Calculated properties

formula  symmetry  functional  result
GeVB2O6  R-3  r2SCAN+U  shear modulus of elasticity 108 GPa; Young's modulus 270 GPa; Poisson's ratio σ 0.25; ρ_calc 4.46 g cm⁻³; bulk modulus (K) 170 GPa; universal anisotropy index A^U 0.80
C15H9N  Fdd2  r2SCAN+rVV10  volume 10 Å³ per atom